With HSE12s+SOC, we obtain for Ru3Al5 [P2/m] a volume of the unit cell (Z = 1) of 120.7 Å³. Calculations on HfTiSnSiO₈ [I4̄m2, tetragonal] with SevenNet-0+D3(BJ) (machine-learned potential) yield a volume of the conventional unit cell of 275.2 Å³ and a number of atoms in the cell of 24. With GGA-PBEsol, we obtain for GaAl₃Sb₄ [Cm, monoclinic] a unit cell volume of 466.3 Å³ and a number of atoms in the cell of 16. With GFN1-xTB (tight binding), we obtain for InAl₅As₆ [P3m1, trigonal] a unit cell volume of 268.3 Å³ and a number of formula units Z of 1. With PET-OMAD-S (machine-learned potential), we obtain for Zn₃P₂ [Ia3̄, cubic] a unit cell volume of 1434 Å³, a number of formula units Z of 16 and a volume per atom of 17.92 Å³. Calculations on AgAuTe [Cmcm, orthorhombic] with SevenNet-0 (machine-learned potential) yield a volume of the unit cell of 319.6 Å³ and a number of atoms in the cell of 12. Calculations on La₂S₃ [Pnma, orthorhombic] with rVV10 yield a unit-cell volume (20 atoms) of 512.8 Å³. With DFT-LDA, we obtain for PbHg₄Se₂Te₃ [I4̄m2, tetragonal] a unit cell volume of 647.8 Å³, a number of atoms in the cell of 20 and a volume per atom of 32.39 Å³.